[DFT (PBEsol)] triclinic Cd2Hg4TeS3Se2 (space group P1): volume of the unit cell (12 atoms) = 332.1 Å³